Computed values

Sr4Si23 (space group Pm-3n) / r²SCAN / Si–Si nearest-neighbor distance: 2.32 angstrom / minimum strontium–silicon bond distance d<sub>min</sub>: 3.28 angstrom
I<sub>8</sub>MgNa<sub>3</sub>Rb<sub>3</sub> (space group R-3m, no. 166) / r2SCAN+rVV10 / minimum magnesium–iodine bond distance d<sub>min</sub>: 2.98 angstrom / minimum sodium–iodine bond distance d<sub>min</sub>: 3.20 angstrom / minimum rubidium–iodine bond distance d<sub>min</sub>: 3.59 angstrom
Br<sub>8</sub>CsTl<sub>2</sub>W (space group P2/m, no. 10) / r2SCAN+U+rVV10 / minimum tungsten–bromine bond distance d<sub>min</sub>: 2.51 angstrom / minimum thallium–bromine bond distance d<sub>min</sub>: 3.02 angstrom / minimum cesium–bromine bond distance d<sub>min</sub>: 3.61 angstrom
PRhTa (space group Pnma, no. 62) / r²SCAN / minimum rhodium–phosphorus bond distance d<sub>min</sub>: 2.34 angstrom / minimum tantalum–phosphorus bond distance d<sub>min</sub>: 2.57 angstrom
C<sub>6</sub>H<sub>4</sub>N<sub>2</sub>O<sub>7</sub> (space group P2<sub>1</sub>, no. 4) / r2SCAN+rVV10 / minimum hydrogen–oxygen bond distance d<sub>min</sub>: 0.99 angstrom / minimum carbon–hydrogen bond distance d<sub>min</sub>: 1.08 angstrom / minimum oxygen–nitrogen bond distance d<sub>min</sub>: 1.22 angstrom / minimum carbon–oxygen bond distance d<sub>min</sub>: 1.31 angstrom / minimum carbon–nitrogen bond distance d<sub>min</sub>: 1.39 angstrom
GaRh<sub>5</sub>Zr<sub>2</sub> (space group Pbam, no. 55) / r²SCAN / minimum rhodium–gallium bond distance d<sub>min</sub>: 2.59 angstrom / minimum zirconium–rhodium bond distance d<sub>min</sub>: 2.73 angstrom
C<sub>8</sub>H<sub>20</sub>N<sub>22</sub>O<sub>6</sub> (space group P-1, no. 2) / r2SCAN+rVV10 / minimum hydrogen–oxygen bond distance d<sub>min</sub>: 0.98 angstrom / minimum hydrogen–nitrogen bond distance d<sub>min</sub>: 1.02 angstrom / minimum carbon–hydrogen bond distance d<sub>min</sub>: 1.09 angstrom / minimum oxygen–nitrogen bond distance d<sub>min</sub>: 1.25 angstrom / N–N nearest-neighbor distance: 1.29 angstrom / minimum carbon–nitrogen bond distance d<sub>min</sub>: 1.30 angstrom
Al<sub>2</sub>InSc<sub>2</sub> (space group P4/mbm, no. 127) / r²SCAN / Al–Al nearest-neighbor distance: 2.55 angstrom / minimum scandium–aluminum bond distance d<sub>min</sub>: 2.80 angstrom / minimum indium–aluminum bond distance d<sub>min</sub>: 3.04 angstrom